Simulation summary

- Mo3GaC2 (space group P63/mmc): r²SCAN unit-cell volume 148.7 Å³, number of atoms in the cell 12, volume per atom 12.39 Å³
- Li4Al3GaC4 (space group P-43m): r²SCAN+D3(BJ) cell volume 118.1 Å³, number of formula units Z 1
- Nb4Pd3Pt9 (space group Cm): r²SCAN cell volume V (32 atoms) 498.8 Å³
- κ-Co3AlC: SevenNet-l3i5 (machine-learned potential) unit cell volume 51.63 Å³, number of atoms in the cell 5